DFT results

At the r2SCAN level, the XPS W 4f signal of orthorhombic WO3 (Pbcn) (reference: tungsten, in space group 229) shows a binding energy from the valence band top of 33.06 eV, a binding energy shift of 1.66 eV, an initial state part of the shift of 0.20 eV and a screening part of the shift of 1.46 eV.